First-principles data

| crystal | symmetry | system | theory | remark | result |
|---|---|---|---|---|---|
| marcasite FeTe2 | Pnnm | - | r2SCAN + spin-orbit coupling | The undoped crystal's own electrons and holes change the coefficient by 10 μV/K or more up to 10¹⁹ per cm³ at 600 K and up to 10²⁰ at 900 K, and the second set's often at heavier doping and lower temperature too. Those values hang on the gap, and on giving electrons and holes the same relaxation time. r2SCAN usually makes a gap too narrow | undoped conductivity σ divided by scattering time τ at 300 K 0.00099 ×10¹⁸ per Ω m s; undoped conductivity σ divided by scattering time τ at 600 K 0.15 ×10¹⁸ per Ω m s; undoped conductivity σ divided by scattering time τ at 900 K 1.1 ×10¹⁸ per Ω m s |
| ZrTa₃C₄ | R3̄m, No. 166 | - | r²SCAN | - | ρ 12.28 g/cm^3; E_coh per atom 8.29 eV atom⁻¹; density of states at the Fermi level 0.276 per eV per atom |
| Ge2As2Te5 | P-3m1 | -0.8% biaxial strain in the (10-10) plane | r2SCAN+rVV10 | - | lowest optical phonon frequency at Γ (imaginary shown as negative) -78.64 cm⁻¹ |
| C18H36F6N4NiO6S4 | P-1 | - | r2SCAN+rVV10 | - | volume 9 A^3/atom |
| Mg₂Al₁₇ | R3̄m, No. 166 | - | r²SCAN | - | Al 3p partial density of states at the Fermi level per eV per Al atom 0.27 |
| Mg2HfO4 | C2/m | holes | r2SCAN + spin-orbit coupling | - | absolute Seebeck coefficient S(T = 600 K) at doping level N = 1e+18 cm⁻³ 686 uV/K; absolute Seebeck coefficient S(T = 600 K) at doping level N = 1e+19 cm⁻³ 489 uV/K; absolute Seebeck coefficient S(T = 600 K) at doping level N = 1e+20 cm⁻³ 298 uV/K; absolute Seebeck coefficient S(T = 600 K) at doping level N = 1e+21 cm⁻³ 155 uV/K |
| Ta₁₂AlSi₅C₆ | P6̄2m, No. 189 | - | WC | - | calculated bandgap 0.0 eV |
| Tl₃CeY₃Se₈ | R3̄m, No. 166 | - | r2SCAN+rVV10 | - | E above hull 39 meV/atom; E_coh per atom 4.70 eV atom⁻¹; ρ 6.01 g/cm^3; SOC-corrected formation energy -1.601 eV atom⁻¹ |
| NaAgPuCl₅ | C2/c, No. 15 | - | r2SCAN+U | - | occupied Cl 3p band center relative to the valence band maximum -2.91 eV |
| TlOsO4 | I41/a | - | r²SCAN | - | Drude plasma frequency 0.26 eV; r.m.s. Fermi speed 0.97 ×10⁵ m/s; product of resistivity and mean free path 778 ×10⁻¹⁶ Ω m² |
| a-C₅₆H₄₄ (ρ = 2.476 g/cm³) | - | - | r2SCAN+rVV10 | a learned potential made the glass | E 392.317 GPa; mean number of nearest neighbours 3.851; bond length (mean) 1.501 Å; formation energy per atom 0.244 eV atom⁻¹; pressure 32.219 GPa |
| KNa₂CuF₆ | P2₁/c, No. 14 | - | r²SCAN | - | μ0M 0.17 T |